{"compound": "Sr3In2Ga4", "space_group": "C2/m", "method": "DFT-r2SCAN", "electrons per atom (filled shells, In 5s)": 1.1, "band centre from the Fermi level (filled shells, In 5s) [eV]": -5.82, "electrons per atom (filled shells, In 5p)": 2.5, "band centre from the Fermi level (filled shells, In 5p) [eV]": -2.04, "electrons per atom (filled shells, Ga 4s)": 1.1, "band centre from the Fermi level (filled shells, Ga 4s) [eV]": -6.47}
{"compound": "Zn2La4S", "space_group": "C2/m", "method": "DFT-r2SCAN", "electrons per atom (filled shells, La 5d)": 2.3, "band centre from the Fermi level (filled shells, La 5d) [eV]": -1.51, "electrons per atom (filled shells, La 4f)": 0.1, "band centre from the Fermi level (filled shells, La 4f) [eV]": -1.43, "electrons per atom (filled shells, Zn 3d)": 9.9, "band centre from the Fermi level (filled shells, Zn 3d) [eV]": -7.13}
{"compound": "Sc2CeRb3Se6", "space_group": "C2/m", "method": "r2SCAN+rVV10", "electrons per atom (filled shells, Rb 4p)": 6.0, "band centre from the valence band top (filled shells, Rb 4p) [eV]": -12.06, "electrons per atom (filled shells, Ce 5d)": 1.8, "electrons per atom (filled shells, Ce 4f)": 1.2, "band centre from the valence band top (filled shells, Ce 4f) [eV]": -0.23, "electrons per atom (filled shells, Sc 3d)": 1.5}
{"compound": "Pt2Co3Fe2", "space_group": "C2/m", "method": "DFT-r2SCAN", "electrons per atom (filled shells, Fe 3d)": 6.6, "band centre from the Fermi level (filled shells, Fe 3d) [eV]": -3.30, "electrons per atom (filled shells, Co 3d)": 7.7, "band centre from the Fermi level (filled shells, Co 3d) [eV]": -2.71, "electrons per atom (filled shells, Pt 5d)": 9.1, "band centre from the Fermi level (filled shells, Pt 5d) [eV]": -3.90}
{"compound": "Pd3Mg9Y", "space_group": "C2/m", "method": "DFT-r2SCAN", "electrons per atom (filled shells, Y 4d)": 2.5, "band centre from the Fermi level (filled shells, Y 4d) [eV]": -1.38, "electrons per atom (filled shells, Pd 4d)": 9.6, "band centre from the Fermi level (filled shells, Pd 4d) [eV]": -3.16}
{"compound": "BaLaCr2O8", "space_group": "C2", "method": "r2SCAN+U", "electrons per atom (filled shells, Ba 5p)": 5.9, "band centre from the Fermi level (filled shells, Ba 5p) [eV]": -12.68, "electrons per atom (filled shells, La 5d)": 1.0, "band centre from the Fermi level (filled shells, La 5d) [eV]": -5.17, "electrons per atom (filled shells, La 4f)": 0.2, "band centre from the Fermi level (filled shells, La 4f) [eV]": -4.20}
{"compound": "LaB12H12", "space_group": "P31c", "method": "DFT-r2SCAN", "electrons per atom (filled shells, La 5d)": 1.4, "band centre from the valence band top (filled shells, La 5d) [eV]": -5.45, "electrons per atom (filled shells, La 4f)": 0.4, "band centre from the valence band top (filled shells, La 4f) [eV]": -1.11, "electrons per atom (filled shells, B 2p)": 2.3, "band centre from the valence band top (filled shells, B 2p) [eV]": -7.69}
{"compound": "C8H9NO6", "space_group": "Pc", "method": "r2SCAN+rVV10", "electrons per atom (filled shells, C 2p)": 2.5, "band centre from the valence band top (filled shells, C 2p) [eV]": -5.40, "electrons per atom (filled shells, H 1s)": 0.6, "band centre from the valence band top (filled shells, H 1s) [eV]": -6.60, "electrons per atom (filled shells, O 2p)": 4.7, "band centre from the valence band top (filled shells, O 2p) [eV]": -3.68}
{"compound": "Ti2ON2", "space_group": "P1", "method": "DFT-r2SCAN", "electrons per atom (filled shells, Ti 3d)": 2.1, "band centre from the valence band top (filled shells, Ti 3d) [eV]": -3.30, "electrons per atom (filled shells, O 2p)": 4.9, "band centre from the valence band top (filled shells, O 2p) [eV]": -4.09, "electrons per atom (filled shells, N 2p)": 4.1, "band centre from the valence band top (filled shells, N 2p) [eV]": -2.56}
{"compound": "ScVO8Se2", "space_group": "P21/c", "method": "DFT-r2SCAN", "electrons per atom (filled shells, O 2p)": 4.8, "band centre from the valence band top (filled shells, O 2p) [eV]": -2.65}
{"compound": "CrCePb2O6", "space_group": "P21/c", "method": "r2SCAN+U", "electrons per atom (filled shells, Ce 4f)": 0.9, "band centre from the valence band top (filled shells, Ce 4f) [eV]": -2.22, "electrons per atom (filled shells, Cr 3d)": 3.9, "band centre from the valence band top (filled shells, Cr 3d) [eV]": -3.24, "electrons per atom (filled shells, O 2p)": 4.8, "band centre from the valence band top (filled shells, O 2p) [eV]": -2.82}
{"compound": "CdRuY4", "space_group": "F-43m", "method": "DFT-r2SCAN", "electrons per atom (filled shells, Y 4d)": 2.1, "band centre from the Fermi level (filled shells, Y 4d) [eV]": -1.40, "electrons per atom (filled shells, Ru 4d)": 7.6, "band centre from the Fermi level (filled shells, Ru 4d) [eV]": -1.94, "electrons per atom (filled shells, Cd 4d)": 9.9, "band centre from the Fermi level (filled shells, Cd 4d) [eV]": -8.76}
{"compound": "CoZnSi2O6", "space_group": "C2/c", "method": "r2SCAN+U", "electrons per atom (filled shells, O 2p)": 5.2, "band centre from the valence band top (filled shells, O 2p) [eV]": -3.58}
{"compound": "Sn3NiHf5", "space_group": "P63/mcm", "method": "DFT-r2SCAN", "electrons per atom (filled shells, Hf 5d)": 3.2, "band centre from the Fermi level (filled shells, Hf 5d) [eV]": -2.02, "electrons per atom (filled shells, Ni 3d)": 8.8, "band centre from the Fermi level (filled shells, Ni 3d) [eV]": -2.33, "electrons per atom (filled shells, Sn 5s)": 1.3, "band centre from the Fermi level (filled shells, Sn 5s) [eV]": -8.05}
{"compound": "C13H12F3N5", "space_group": "P-1", "method": "r2SCAN+rVV10", "electrons per atom (filled shells, F 2p)": 5.1, "band centre from the valence band top (filled shells, F 2p) [eV]": -6.24}
{"compound": "Ga6ScY", "space_group": "P-6m2", "method": "DFT-r2SCAN", "electrons per atom (filled shells, Y 4d)": 2.4, "band centre from the Fermi level (filled shells, Y 4d) [eV]": -2.66, "electrons per atom (filled shells, Sc 3d)": 1.9, "band centre from the Fermi level (filled shells, Sc 3d) [eV]": -2.02, "electrons per atom (filled shells, Ga 4s)": 1.1, "band centre from the Fermi level (filled shells, Ga 4s) [eV]": -6.25}